Simulation summary

| Formula | Space group | Case | Functional | Remark | Result |
|---|---|---|---|---|---|
| CdNaPS4 | No. 82 | - | r²SCAN+rVV10 shifted to the HSE06 gap | - | refractive index extrapolated to infinite wavelength 2.05; high-frequency dielectric constant 4.21; index of refraction at 589 nm 2.12; Δn (long-wavelength limit) 0.096; Δn at 589 nm 0.102; Abbe number 20 |
| PdCs2I2Cl4 | No. 139 | - | r²SCAN+rVV10 | - | bulk modulus B 20 GPa |
| VLiCs2O4 | No. 36 | - | r2SCAN | - | mass density 4.25 g/cm3; energy above the lowest-energy combination of other phases -28 meV atom⁻¹; cohesive energy (E_coh) 4.81 eV per atom |
| Pd4Ti | No. 87 | (001) slab, 3.8 Å film | PBEsol | - | surface energy γ 1.9 J/m² |
| Rh2CoZr6 | No. 38 | - | r2SCAN | - | average Bader volume per Zr atom 17.1 Å³; average Bader volume per Co atom 20.3 Å³; average Bader volume per Rh atom 25.8 Å³ |
| Ga5Yb3O12 garnet | - | - | r2SCAN | - | calculated E_g 1.1 eV |
| ZnLiN | No. 216 | hole-type charge carriers | r²SCAN + SOC | The undoped crystal's own electrons and holes change the coefficient by 10 μV/K or more up to 10¹⁸ per cm³ at 900 K, and the second set's often at heavier doping and lower temperature too. Those values hang on the gap, and on giving electrons and holes the same relaxation time. r2SCAN usually makes a gap too narrow. HSE06 gives these bands a gap of 1.90 eV | absolute Seebeck coefficient S(T = 600 K) at doping level N = 1e+18 cm⁻³ 706 uV/K; absolute Seebeck coefficient S(T = 600 K) at doping level N = 1e+19 cm⁻³ 508 uV/K; absolute Seebeck coefficient S(T = 600 K) at doping level N = 1e+20 cm⁻³ 312 uV/K; absolute Seebeck coefficient S(T = 600 K) at doping level N = 1e+21 cm⁻³ 134 uV/K |
| hexagonal Cd(0001)/antifluorite K2Te(111) interface | - | - | r²SCAN+rVV10 | - | smallest cross-interface atomic separation 3.15 Å; interface dipole Δ 2.08 eV |
| AlLaSeS | No. 6 | - | r2SCAN | - | static ε_r 28 |
| Mg2Cu3Si-type Co3Mn2Ge | - | -1% biaxial strain in the (11-20) plane | PET-OMat-S (machine-learned potential) | - | strain energy per atom 1.502 meV atom⁻¹; average in-plane stress (tensile positive) -1.986 GPa |
| Sb2Se3 | No. 43 | conduction-band electrons | HSE06 + SOC | - | absolute Seebeck coefficient S(T = 300 K) at doping level N = 1e+18 cm⁻³ -306 uV/K; absolute Seebeck coefficient S(T = 300 K) at doping level N = 1e+19 cm⁻³ -137 uV/K; absolute Seebeck coefficient S(T = 300 K) at doping level N = 1e+20 cm⁻³ -82 uV/K; absolute Seebeck coefficient S(T = 300 K) at doping level N = 1e+21 cm⁻³ -32 uV/K |
| V4CsS8 | No. 5 | - | r2SCAN | or more | heaviest principal electron mass 50 m₀; largest principal effective mass of holes 50 m₀ |
| Bi4Rh | No. 125 | - | r²SCAN+rVV10 | - | formation energy from the elements -0.1 eV per atom |
| Be3Cd2STe4 | No. 160 | - | r2SCAN | - | lowest zone-center optical phonon frequency (negative if imaginary) 29.89 cm-1 |
| C17H15N3O3 | Cc | - | r²SCAN+rVV10 | - | average electron effective mass 6.40 m₀ |
| CeAsO4 | No. 14 | - | r²SCAN+U | - | on-site magnetic moment m_Ce 0.95 μB |
| GaPtNb | No. 216 | - | r2SCAN | - | position of the strongest Raman peak 189 cm-1; area percentage of the strongest Raman peak 63; absolute Raman scattering efficiency of the strongest line 18000 ×10⁻⁹ per cm per sr; Raman efficiency (total) 29000 ×10⁻⁹ per cm per sr; average high-frequency dielectric constant ε_∞ 22.91 |
| Bi3PtBa | No. 31 | - | r²SCAN+rVV10 | - | bare conduction-electron plasma energy E_p 3.43 eV; minimum Drude plasma frequency over polarization directions 3.17 eV; lowest plasmon energy 10.48 eV; opaque-surface solar absorptance α_sol 43 %; luminous transmittance of a 10 nm thick film 26 %; spectral extent of optical hyperbolicity 0.00 eV |
| AlZnMg | No. 107 | - | HSE12s | - | calculated E_g 0.0 eV |
| Pd3Ni | No. 123 | (102) slab, Pd termination above NiPd | r2SCAN | - | atom-projected moment m of the Pd atoms closest to the surface 0.28 μB; atom-projected moment m of the Ni atoms closest to the surface 1.21 μB |
| chalcopyrite ZnSnSb2(110)/monoclinic As2Se3(010) interface | - | - | r²SCAN+rVV10 | - | work of separation 0.38 J/m²; smallest cross-interface atomic separation 2.82 Å; interface dipole Δ -0.01 eV |
| Nb2SeS2 | No. 14 | - | optB88-vdW | - | average volume per atom 19 Å³/atom |
| ZrRu on AlN(10-10) | - | - | r2SCAN | - | areal energy density of the interface 2.34 J/m² |
| K2ZrB2O6 | No. 166 | - | r2SCAN | - | r.m.s. amplitude of thermal vibration of O along the c-axis at T = 298 K 0.131 Å; rms displacement of O perpendicular to c at 298 K 0.088 Å |